Computed values

Crystal; Symmetry; expt.; Functional; Remark; Result
Cl3 Co1 Cu1; C2/m; -; r2SCAN+U+rVV10; -; "E_hull 88 meV atom⁻¹; theoretical density 3.35 g/cm^3"
C12H15ClN4O8; P-1; -; r2SCAN+rVV10; -; "E_hull 480 meV atom⁻¹; energy of cohesion 4.50 eV per atom; theoretical density 1.76 g/cm^3"
rubidium hexafluoromanganate(IV); P63mc; density = 3.98 g/cm³ (hexagonal, K2MnF6 type, X-ray density); r2SCAN+U; -; "E_hull 0.0 meV atom⁻¹; theoretical density 3.89 g/cm^3"
B3 H4 N1 O5; C2/c; -; r2SCAN; -; "E_hull 0.0 meV atom⁻¹; energy of cohesion 5.37 eV per atom; theoretical density 2.23 g/cm^3"
GdTiO3Cl; C2/m; -; r2SCAN; -; "E_hull 0.0 meV atom⁻¹; energy of cohesion 6.46 eV per atom; theoretical density 5.23 g/cm^3"
AgInGeTe4; I-4; -; r2SCAN+rVV10; -; "E_hull 0.0 meV atom⁻¹; energy of cohesion 3.06 eV per atom; theoretical density 5.96 g/cm^3; ΔEf with SOC -0.215 eV per atom"
ordered Ge0.4375Si0.5625; Pm; -; r2SCAN; -; "E_hull 9 meV atom⁻¹; energy of cohesion 4.31 eV per atom; theoretical density 3.73 g/cm^3"
Br8 Li6 Zn1; Fm-3m; -; r2SCAN; -; "E_hull 18 meV atom⁻¹; energy of cohesion 3.02 eV per atom; theoretical density 3.79 g/cm^3"
CdInNpBr6; P-31c; -; r2SCAN+U; -; "E_hull 48 meV atom⁻¹; theoretical density 4.71 g/cm^3"
Ba3 Ca1 O6 Sr2; C2/m; -; r2SCAN; -; "E_hull 54 meV atom⁻¹; energy of cohesion 5.26 eV per atom; theoretical density 5.40 g/cm^3"
double perovskite Cs2KTbCl6; -; -; r2SCAN+rVV10; 4f levels left out; "E_hull 13 meV atom⁻¹; theoretical density 3.29 g/cm^3"
Li3BaMnN3; R-3; -; r2SCAN; -; "E_hull 25 meV atom⁻¹; energy of cohesion 3.74 eV per atom; theoretical density 4.19 g/cm^3"
Mn1 O12 P4; P21; -; r2SCAN+U; -; "E_hull 41 meV atom⁻¹; theoretical density 2.61 g/cm^3"
Ag1 Ge1 Li1 O3; Pnma; -; r2SCAN; -; "E_hull 61 meV atom⁻¹; energy of cohesion 4.31 eV per atom; theoretical density 6.01 g/cm^3"
C8H2CdCl2O4; P21/c; -; r2SCAN+rVV10; -; "E_hull 270 meV atom⁻¹; energy of cohesion 5.34 eV per atom; theoretical density 2.67 g/cm^3"
samarium selenite; P-1; -; r2SCAN; 4f levels left out; "E_hull 0.0 meV atom⁻¹; theoretical density 5.34 g/cm^3"